Simulation summary

formula, space group, method, refractive index in the long-wavelength limit, electronic contribution to the dielectric constant, n(589 nm), optical anisotropy Δn in the long-wavelength limit, birefringence at a wavelength of 589 nm, constringence
F6GaMo, "R-3, No. 148", r²SCAN+U shifted to the HSE06 gap, 1.56, 2.45, 1.58, 0.004, 0.005, 60